Calculated properties

With r2SCAN+rVV10, we obtain for Eu1 K4 P2 S8 (Ibam, #72) a bulk modulus of 26 GPa.
With r²SCAN, we obtain for Pd1 Zn1 Zr1 (P-62m, #189) a field gradient Vzz (Zr) of -2.74 ×10²¹ V/m², a field gradient's asymmetry (Zr) of 0.28, a quadrupole coupling size (Zr) of 11.7 MHz, a highest NQR line (Zr) of 3.45 MHz, a field gradient Vzz (Zn) of -1.24 ×10²¹ V/m² and a field gradient's asymmetry (Zn) of 0.99.